Calculated properties

## silicon phosphide (SiP) in R-3m, No. 166
rev-vdW-DF2 results
volume of the unit cell (hexagonal axes): 245.0 Å³
number of formula units Z: 6

## Mg4Al3GaAs4O4 in P1, No. 1
optPBE-vdW results
unit cell volume: 275.7 Å³
number of formula units Z: 1

## CaZn2Sb2 in P-3m1, No. 164
HSEsol results
unit cell volume (Z = 1): 124.5 Å³

## Zr3MoRu2 in P4/mmm
TM results
volume of the unit cell (Z = 1): 105.5 Å³

## LiBaAs in P-6m2
r²SCAN+D3(BJ) results
unit cell volume (3 atoms): 80.40 Å³

## Ta2Co in I4/mcm, No. 140
DFT (r2SCAN) results
volume of the unit cell: 183.5 Å³
number of atoms in the cell: 12

## InAlO3 in R3c, No. 161
DFT (r2SCAN) results
cell volume V (hexagonal axes, Z = 6): 305.0 Å³

## Li2MnO2 in I212121
DFT (r2SCAN) results
unit cell volume (20 atoms): 200.4 Å³

## HfZr2MoN4 in I4/mmm
DFT-PBEsol results
volume of the conventional unit cell: 179.6 Å³
number of formula units Z: 2

## Zr2MoCN in P4/nmm
DFT (r2SCAN) results
unit cell volume (Z = 2): 133.3 Å³

## Mg2MnRh3 in Cmmm, No. 65
DFT (r2SCAN) results
cell volume: 345.1 Å³
number of atoms in the cell: 24

## NaAgTc2O8 in P-3m1, No. 164
DFT (r2SCAN) results
unit cell volume: 200.6 Å³
number of atoms in the cell: 12

## Ti2CdI4 in C2/m, No. 12
SOGGA results
conventional cell volume: 434.3 Å³
number of formula units Z: 2

## Li8Sb2O9 in C2/m, No. 12
DFT (r2SCAN) results
conventional cell volume (38 atoms): 361.4 Å³

## BaSrTiSnO6 in F-43m, No. 216
DFT (r2SCAN) results
unit-cell volume: 523.6 Å³
number of formula units Z: 4

## TlLaIn2Cl6 in R3
DFT (r2SCAN) results
remark: doubtful: it relaxed to a cell whose proportions differ from the given one's by over 8%
unit cell volume (hexagonal axes, 30 atoms): 1008 Å³

## LaAlO3 in P-6m2
DFT-PBEsol results
conventional cell volume: 81.70 Å³
number of atoms in the cell: 5
volume per atom: 16.34 Å³

## Ca3MgNi8 in R3m, No. 160
DFT (r2SCAN) results
cell volume (hexagonal axes, Z = 3): 521.6 Å³
volume per atom: 14.49 Å³

## Mg3Cd4Pb5 in P4/mmm, No. 123
DFT (r2SCAN) results
unit-cell volume (Z = 1): 303.6 Å³

## Cu2ZnHfS4 in I-42m
DFT (r2SCAN) results
cell volume V: 315.5 Å³
number of atoms in the cell: 16

## BaZr2Ti4O13 in C2/m, No. 12
r²SCANh results
cell volume (Z = 2): 554.4 Å³

## Ni5Pt3Si4 in I-42m, No. 121
PET-OMat-S (machine-learned potential) results
conventional cell volume (24 atoms): 329.9 Å³

## calcium tellurite (CaTeO3) in Pnma, No. 62
DFT (r2SCAN) results
unit cell volume (Z = 4): 301.2 Å³

## silicon carbide (SiC) in P63, No. 173
DFT (r2SCAN) results
unit cell volume (Z = 14): 299.3 Å³